Computed values

K2TiF6 (potassium titanium fluoride) (No. 164)
functional: r²SCAN+rVV10
bulk modulus: 39 GPa

CoMnO3(OH) (No. 4)
functional: r2SCAN
largest atomic moment: 2.39 μB
magnetisation: 0.00 T
lead of parallel spins over the best other order: -26 meV per magnetic atom